{"formula": "TcAlSi", "sg": "Fdd2", "xc": "DFT (r2SCAN)", "cell volume V (Z = 8) [Å³]": 319.7}
{"formula": "LiMn2Ge", "sg": "F-43m", "xc": "DFT-PBE", "cell volume V [Å³]": 201.8, "number of formula units Z": 4}